Calculated properties

| crystal | space group | method | result |
|---|---|---|---|
| CmAlH6 | R-3m | r2SCAN | principal EFG component Vzz at the Al site -1.88 ×10²¹ V/m²; electric field gradient asymmetry η at the aluminum nucleus 0.00; magnitude of e²qQ/h at the Al site 6.68 MHz; highest ν_NQR(Al) 2.00 MHz; principal EFG component Vzz at the H site 0.70 ×10²¹ V/m²; electric field gradient asymmetry η at the hydrogen nucleus 0.71 |
| LiSr2YTe4 | P2/m | r²SCAN+rVV10 | principal EFG component Vzz at the Li site 0.024 ×10²¹ V/m²; electric field gradient asymmetry η at the lithium nucleus 0.25; magnitude of e²qQ/h at the Li site 0.023 MHz; highest ν_NQR(Li) 0.012 MHz; principal EFG component Vzz at the Y site -3.68 ×10²¹ V/m²; electric field gradient asymmetry η at the yttrium nucleus 0.17 |
| Ag4IBrCl2 | I-4 | r²SCAN+rVV10 | principal EFG component Vzz at the Ag site -1.67 ×10²¹ V/m²; electric field gradient asymmetry η at the silver nucleus 0.28; principal EFG component Vzz at the I site 1.42 ×10²¹ V/m²; electric field gradient asymmetry η at the iodine nucleus 0.00; magnitude of e²qQ/h at the I site 23.6 MHz; highest ν_NQR(I) 7.07 MHz |
| Tl2MnCl2F2 | I4/mmm | r²SCAN+U+rVV10 | principal EFG component Vzz at the Tl site 6.67 ×10²¹ V/m²; electric field gradient asymmetry η at the thallium nucleus 0.00; principal EFG component Vzz at the Mn site 0.047 ×10²¹ V/m²; electric field gradient asymmetry η at the manganese nucleus 0.06; magnitude of e²qQ/h at the Mn site 0.378 MHz; highest ν_NQR(Mn) 0.113 MHz |
| NaAg2TcCl8 | P2/m | r²SCAN+rVV10 | principal EFG component Vzz at the Na site 0.49 ×10²¹ V/m²; electric field gradient asymmetry η at the sodium nucleus 0.06; magnitude of e²qQ/h at the Na site 1.23 MHz; highest ν_NQR(Na) 0.616 MHz; principal EFG component Vzz at the Ag site -2.45 ×10²¹ V/m²; electric field gradient asymmetry η at the silver nucleus 0.08 |
| Ca3Au2Zn2As4 | P-3m1 | r2SCAN | principal EFG component Vzz at the Zn site -1.46 ×10²¹ V/m²; electric field gradient asymmetry η at the zinc nucleus 0.00; magnitude of e²qQ/h at the Zn site 4.30 MHz; highest ν_NQR(Zn) 1.29 MHz |
| LuNpPO | Pmc2_1 | r2SCAN | principal EFG component Vzz at the Lu site 14.5 ×10²¹ V/m²; electric field gradient asymmetry η at the lutetium nucleus 0.96; magnitude of e²qQ/h at the Lu site 1228 MHz; highest ν_NQR(Lu) 237 MHz; principal EFG component Vzz at the P site 0.84 ×10²¹ V/m²; electric field gradient asymmetry η at the phosphorus nucleus 0.17 |
| Ba2PdAgSb2 | P-6m2 | r²SCAN+rVV10 | principal EFG component Vzz at the Ba site -3.24 ×10²¹ V/m²; electric field gradient asymmetry η at the barium nucleus 0.00; magnitude of e²qQ/h at the Ba site 18.5 MHz; highest ν_NQR(Ba) 9.26 MHz; principal EFG component Vzz at the Pd site 4.69 ×10²¹ V/m²; electric field gradient asymmetry η at the palladium nucleus 0.00 |